Computed values

| Compound | Space group | Case | Method | Remark | Result |
|---|---|---|---|---|---|
| CHfN4V4 | R3m | lattice fixed to that of HfNb4CN4 | PBEsol | doubtful | mean distance to the closest neighbouring atom 2.123 Å; V-site bond length averaged over the 6 nearest neighbours 2.219 Å |
| Mo8Ti | C2/m | (010)-oriented surface, d_slab = 6.6 Å | r²SCAN | - | mean distance to the closest neighbouring atom 2.656 Å; distance between the top and bottom atomic planes of the slab 4.505 Å; shortest interatomic distance 2.598 Å |
| As3GeInZn | Cm | (010)-oriented surface, d_slab = 6.1 Å | r²SCAN | - | mean distance to the closest neighbouring atom 2.450 Å; distance between the top and bottom atomic planes of the slab 4.672 Å; shortest interatomic distance 2.356 Å |
| ordered Mg0.5Zn1.5La | P4/mmm | [110], [001] shear strain component = +1.5% | r²SCAN | - | mean distance to the closest neighbouring atom 3.037 Å; min. Mg–1NN distance 2.870 Å; first-shell Mg bond distance (max.) 2.912 Å |
| AgAl2AuLa8 | I4/mmm | [100], [001] shear strain component = +3% | r²SCAN | - | mean distance to the closest neighbouring atom 3.218 Å; min. Ag–1NN distance 3.231 Å; first-shell Ag bond distance (max.) 3.309 Å |
| AsIn6P5 | P31m | [11-20], [1-100] shear strain component = +3% | HSE06 | - | mean distance to the closest neighbouring atom 2.554 Å; min. P–1NN distance 2.540 Å; first-shell P bond distance (max.) 2.570 Å |
| Co2Ir2Ru | P-3m1 | spin spiral, turn angle 120° | PBEsol | - | mean distance to the closest neighbouring atom 2.527 Å |
| AlN2Ti | R-3m | (11-20)-oriented surface, d_slab = 5.8 Å | r²SCAN | - | mean distance to the closest neighbouring atom 1.962 Å; distance between the top and bottom atomic planes of the slab 4.345 Å; shortest interatomic distance 1.919 Å |
| AlIrTaTc | F-43m | (110)-oriented surface, d_slab = 6.5 Å | r²SCAN | - | mean distance to the closest neighbouring atom 2.612 Å; distance between the top and bottom atomic planes of the slab 4.607 Å; shortest interatomic distance 2.580 Å |
| Pb2Se2TeZn | P-3m1 | lattice fixed to that of Pb2CdSe2Te | r²SCAN | - | mean distance to the closest neighbouring atom 3.010 Å; Zn-site bond length averaged over the 6 nearest neighbours 2.854 Å |
| HfPt3S8 | C2/m | 2D form, layer count 1 | HSE06+D3 | - | mean distance to the closest neighbouring atom 2.393 Å; vertical height h between the lowest and highest atoms 2.741 Å; a-axis length 6.993 Å |
| Ba2F2Te2Zn | P-4m2 | [001], [100] shear strain component = +3.38% | r²SCAN | - | mean distance to the closest neighbouring atom 2.659 Å; min. Te–1NN distance 2.681 Å; first-shell Te bond distance (max.) 2.715 Å |